DFT results

InTiWN$_2$ (P4/nmm)
functional: r2SCAN
volume of the unit cell: 1112 Å³
number of atoms in the cell: 80
volume per atom: 13.90 Å³

Na$_2$SeO$_4$ (Fddd)
functional: MACE-MPA-0+D3(BJ) (machine-learned potential)
unit cell volume (56 atoms): 786.3 Å³

FrInO$_2$ (I-42d)
functional: SCAN+rVV10
unit cell volume: 341.9 Å³
number of atoms in the cell: 16
volume per atom: 21.37 Å³

CrTiMoN$_3$ (P3m1)
functional: PBE
remark: doubtful
unit cell volume: 112.0 Å³
number of atoms in the cell: 12
volume per atom: 9.334 Å³